- CoC$_4$H$_2$O$_4$·3H$_2$O in P$\bar{1}$: r²SCAN+rVV10 formation enthalpy -0.89 eV atom⁻¹
- Rb2WO4 in C2/m: r²SCAN+rVV10 formation enthalpy -2.39 eV atom⁻¹
- ThNa$_2$Rb$_2$Te$_4$ in C2/m: r²SCAN+rVV10 formation enthalpy -1.30 eV atom⁻¹
- LaNa3Te3 in R-3: rev-vdW-DF2 (remark: doubtful: it includes the strain energy of another functional's geometry) formation enthalpy -1.16 eV atom⁻¹
- VMnCl$_4$ in Imma: r²SCAN+U formation enthalpy -1.63 eV atom⁻¹
- Ti$_2$HfN$_2$ in Immm: r²SCAN formation enthalpy -1.68 eV atom⁻¹
- Ag$_7$Sb in Fm$\bar{3}$m: r²SCAN formation enthalpy 0.05 eV atom⁻¹
- GaCd$_4$Hg$_2$Li in I4/mcm: r²SCAN formation enthalpy -0.06 eV atom⁻¹
- GaPt$_2$Cr in P4/mmm: PET-OMat-S (machine-learned potential) formation enthalpy -0.41 eV atom⁻¹
- Nb$_3$Tl$_2$TeS$_6$ in P$\bar{6}$2m: r²SCAN formation enthalpy -1.01 eV atom⁻¹
- BaAl3 in Cmcm: r²SCAN formation enthalpy -0.26 eV atom⁻¹
- Ga$_3$Zn$_4$Ag in C2/m: r²SCAN formation enthalpy 0.08 eV atom⁻¹
- Sn$_4$In$_3$Mg in P4/mmm: r²SCAN formation enthalpy 0.07 eV atom⁻¹
- InRh$_3$Mg$_2$ in P4/mmm: r²SCAN formation enthalpy -0.53 eV atom⁻¹
- CoTlCsCl$_4$ in P2$_1$/m: r²SCAN+U+rVV10 formation enthalpy -1.47 eV atom⁻¹
- DyLaRb$_2$S$_4$ in P2/m: r²SCAN+rVV10 formation enthalpy -2.17 eV atom⁻¹
- ZrIr2Pt in P4/mmm: RPA@r²SCAN formation enthalpy -0.89 eV atom⁻¹
- Pd3In2Ga2 in Immm: r²SCAN formation enthalpy -0.50 eV atom⁻¹
- Pt$_2$MgBaO$_6$ in P6$_3$/mcm: r²SCAN formation enthalpy -1.65 eV atom⁻¹
- KIn5Cl6 in C2/m: r²SCAN+rVV10 formation enthalpy -1.16 eV atom⁻¹
- NaAgC2 in P4/mmm: PBEsol+D3(BJ) (remark: doubtful: it includes the strain energy of another functional's geometry) formation enthalpy 0.58 eV atom⁻¹
- CoNiPr$_2$O$_6$ in P2$_1$/c: r²SCAN+U formation enthalpy -2.46 eV atom⁻¹
- Sn$_2$Au$_2$Ca$_3$ in C2/m: r²SCAN formation enthalpy -0.77 eV atom⁻¹
- HgCd$_3$S$_2$Se$_2$ in R3m: GGA-PBEsol formation enthalpy -0.47 eV atom⁻¹